Computed values

Q: What does r2SCAN give for YW4B in Cmcm?
A: The unit-cell volume is 395.3 Å³, the number of atoms in the cell is 24 and the volume per atom is 16.47 Å³.